Simulation summary

## rhombohedral BiAlO3 (R3c, rhombohedral), O-site vacancy
HSE06 hybrid DFT results
remark: further charges may be stable
transition level above valence band (+2/0): 2.85 eV
transition level below conduction band (+2/0): 1.29 eV
transition level above valence band (0/-2): 3.78 eV
transition level below conduction band (0/-2): 0.36 eV

## Bi2Si3O9 (P6_3/m, hexagonal), Sm substitutional on Bi
r2SCAN with HSE06 band edges results
remark: 4f levels left out
transition level above valence band (+1/0): 0.51 eV
transition level below conduction band (+1/0): 4.58 eV

## ordered BeSe0.5S0.5 (I-42d, tetragonal), Be interstitial
DD-RSH-CAM results
remark: further charges may be stable
transition level above valence band (+2/0): 3.16 eV
transition level below conduction band (+2/0): 1.05 eV

## Sr3BiN (Pm-3m, cubic), C substitutional on Bi
r2SCAN+rVV10 with HSE06 band edges results
transition level above valence band (+1/0): 0.08 eV
transition level below conduction band (+1/0): 0.84 eV
transition level above valence band (0/-1): 0.45 eV
transition level below conduction band (0/-1): 0.47 eV

## BaAg2O2 (I4_1/amd, tetragonal), Ba on the Ag site
HSE06 hybrid DFT results
remark: further charges may be stable
transition level above valence band (+1/-1): 2.78 eV
transition level below conduction band (+1/-1): 0.28 eV

## Rb2Li2SiO4 (P-1), Si on Li's site, site 2i at 0.43 0.19 0.44
HSE06 hybrid DFT results
transition level above valence band (+3/+1): 2.52 eV
transition level below conduction band (+3/+1): 3.21 eV

## Ba3HfF10 (Cmcm, orthorhombic), O substitutional on F, 8g site at (0.16, 0.6, 0.25)
HSE06 hybrid DFT results
transition level above valence band (+2/+1): 1.23 eV
transition level below conduction band (+2/+1): 7.72 eV
transition level above valence band (+1/0): 2.31 eV
transition level below conduction band (+1/0): 6.65 eV
transition level above valence band (0/-1): 4.11 eV
transition level below conduction band (0/-1): 4.85 eV

## ordered Cd0.5Zn0.5Te (Cm, monoclinic), Te-site vacancy, on the 2a site, fractional coordinates 0.31, 0, 0.32
r2SCAN+rVV10 with HSE06 band edges results
remark: further charges may be stable
transition level above valence band (+2/0): 0.72 eV
transition level below conduction band (+2/0): 1.12 eV

## Ag3NbS4 (P-43m, cubic), F substitutional on S
HSE06 hybrid DFT results
transition level above valence band (+1/0): 1.39 eV
transition level below conduction band (+1/0): 1.16 eV
transition level above valence band (0/-1): 2.15 eV
transition level below conduction band (0/-1): 0.41 eV

## CaSc2O4 (calcium scandium oxide) (Fd-3m, cubic), Sc on the Ca site
DD-RSH-CAM results
remark: further charges may be stable
transition level above valence band (+1/0): 7.16 eV
transition level below conduction band (+1/0): 0.23 eV

## BaSi(PO4)2 (C2/m), C on O's site, site 8j at 0.02 0.25 0.33
HSE06 hybrid DFT results
remark: further charges may be stable
transition level above valence band (-1/-2): 5.40 eV
transition level below conduction band (-1/-2): 2.00 eV

## Ca3(BO3)2 (R-3c), interstitial Ca
HSE06 hybrid DFT results
remark: further charges may be stable
transition level above valence band (+2/0): 5.10 eV
transition level below conduction band (+2/0): 1.65 eV